Computed values

BeCdSi2P4 [I-4]; r2SCAN; single-crystal elastic constant C16 1.1 GPa
potassium metaperiodate (KIO4) [I41/a]; r2SCAN; E_form -0.76 eV/atom [expt.: formation enthalpy = -110.1 kcal/mol (single crystal, 298 K)]
BiI2Br [C2/m]; HSE06; calculated Eg (direct) 3.05 eV; bandgap calculated with spin–orbit coupling (SOC) 1.90 eV; calculated minimum vertical band gap in the presence of SOC 2.04 eV
B1 Ge3 Tb5 [P63/mcm]; r2SCAN; B quadrupolar coupling constant CQ (absolute value) 0.571 MHz; highest NQR transition frequency for B 0.285 MHz
Cu2GaSe2S [Cc]; r2SCAN; elastic shear modulus 27.0 GPa; modulus of elasticity 72.5 GPa; ν 0.34; crystallographic density Dx 5.30 g/cc; bulk modulus B 75.7 GPa; universal elastic anisotropy index 0.93
Au1 Ba1 Ga1 [P63/mmc]; r2SCAN; net magnetization 0.00 Bohr magnetons per atom
ScInS2 [P63/mmc], +1% biaxial strain in the (10-10) plane; MGGAC; hole effective mass mh* harmonically averaged over directions 0.341 m₀
Hf2TiNi4As4 [Pm]; r2SCAN; EFG Vzz (Ti) -2.16 ×10²¹ V/m²; Ti-site field-gradient asymmetry parameter 0.41; Ti quadrupolar coupling constant CQ (absolute value) 12.9 MHz; highest NQR transition frequency for Ti 2.71 MHz
Ni1 O6 Sc2 Ti1 [R3]; r²SCAN+U; mean Ni spin moment together with the spin it induces in its surroundings 2 μ_B
F8 K6 Na1 [P-31m]; HSE06; calculated electronic band gap 0.00 eV
Ga3Al2P3Sb2 [Imm2]; r²SCAN+SOC; hole effective mass mh* harmonically averaged over directions 0.274 m₀
Ca2 Ga3 Ge1 N4 Sr2 [Pm]; HISS; calculated electronic band gap 0.00 eV